Calculated properties

r2SCAN with spin–orbit coupling run on CdBe4Te5 in I-4m2 finished: undoped conductivity over relaxation time (a, 900 K) = 5e-05 ×10¹⁸ per Ω m s